{"compound": "RbKPuF6", "space_group": "P-31c, No. 163", "method": "r²SCAN+U", "opposite-spin valence band edge below the VBM [eV]": 2.15, "energy of the other spin channel's band edge above the conduction band minimum [eV]": 0.99}